Calculated properties

r2SCAN+U, scaled to measurement run on olivine-type Ca2SiS4 (remark: relaxed in a higher quartet, so perhaps too high) finished: E_em(Mn²⁺) from r²SCAN+U = 1.69 eV
r2SCAN+U, scaled to measurement run on CaHfTeO6 in P312 finished: E_em(Mn²⁺) from r²SCAN+U = 2.43 eV